Simulation summary

AMSET without the carriers' screening of phonons (r²SCAN's bands fitted to HSE06's, with spin-orbit coupling) gives ordered Ga0.875Al0.125As (F-43m, #216) a μh (AMSET, 600 K) of 116 cm2/V·s, a maximum p-type power factor at 600 K from AMSET of 38.8 μW/(cm K²), a Seebeck coefficient calculated with AMSET at 600 K and a hole concentration of 10¹⁹ cm⁻³ of 365 μV K⁻¹, a peak p-type ZT at 600 K with an assumed lattice thermal conductivity of 1.05, a hole drift mobility along the second-best axis at T = 600 K from AMSET of 116 cm2/V·s and a 1/τ_POP (holes, pure crystal, 600 K) of 28.9 per ps.

AMSET without the carriers' screening of phonons (r²SCAN's bands fitted to HSE06's, with spin-orbit coupling) gives Li2HgSiTe4 (I-42m) a μh (AMSET, 600 K) of 10 cm2/V·s, a maximum p-type power factor at 600 K from AMSET of 7.1 μW/(cm K²), a Seebeck coefficient calculated with AMSET at 600 K and a hole concentration of 10¹⁹ cm⁻³ of 398 μV K⁻¹, a peak p-type ZT at 600 K with an assumed lattice thermal conductivity of 0.33, a hole drift mobility along the second-best axis at T = 600 K from AMSET of 10 cm2/V·s and a 1/τ_POP (holes, pure crystal, 600 K) of 203.6 per ps.

AMSET without the carriers' screening of phonons (r²SCAN's bands fitted to HSE06's, with spin-orbit coupling) predicts that Au2InGaTe4 (I222, #23) (temperature: 600, bands: hse06, carriers: holes, doping: 19) has a μh (AMSET, 600 K) of 13 cm2/V·s, a hole drift mobility along the second-best axis at T = 600 K from AMSET of 9 cm2/V·s, a Fröhlich scattering fraction for holes in the impurity-free crystal at 600 K of 76 %, a 1/τ_POP (holes, pure crystal, 600 K) of 97.4 per ps, an AMSET-calculated mobility at 600 K for a hole concentration of 10¹⁹ cm⁻³ of 10 cm2/V·s and an AMSET-predicted p-type electrical conductivity at a carrier density of 10¹⁹ cm⁻³ and T = 600 K of 17 S/cm.

AMSET without the carriers' screening of phonons (r²SCAN's bands fitted to HSE06's, with spin-orbit coupling) gives AgCuMgSiTe4 (I-4, #82) a μh (AMSET, 600 K) of 66 cm2/V·s, a maximum p-type power factor at 600 K from AMSET of 21.0 μW/(cm K²), a Seebeck coefficient calculated with AMSET at 600 K and a hole concentration of 10¹⁹ cm⁻³ of 361 μV K⁻¹, a peak p-type ZT at 600 K with an assumed lattice thermal conductivity of 0.77, a hole drift mobility along the second-best axis at T = 600 K from AMSET of 65 cm2/V·s and a 1/τ_POP (holes, pure crystal, 600 K) of 43.7 per ps.